First-principles data

Task: estimate the r²SCAN result for Ba4HfRu3O12 (space group R-3m).
Answer: net magnetic moment 0.00 μB/formula unit

Task: estimate the vdW-DF-C09 result for Fe2InO4 (space group R-3m) (remark: another spin order may be lower).
Answer: magnetic moment 8.97 μB per formula unit

Task: estimate the HSE result for MoRu2Zn (space group Fm-3m).
Answer: total magnetic moment 0.00 μB per formula unit

Task: estimate the r²SCAN result for FeB2O4 (space group C2/c) (remark: not the ground state).
Answer: net magnetic moment per formula unit 4.00 μB

Task: estimate the r²SCAN result for MnCo5Al6 (space group Cmmm).
Answer: net magnetic moment 1.64 μB/formula unit

Q: What does r2SCAN+rVV10 give for RbCrP2Se5S2 (space group C2)?
A: The magnetic moment is 0.00 μB/formula unit.

Task: estimate the r²SCAN result for Li2TlCuO3 (space group P3m1).
Answer: total spin moment 0.00 μB per formula unit

Task: estimate the r2SCAN+rVV10 result for Y2S3 (space group R-3c).
Answer: total magnetic moment 0.00 μB/formula unit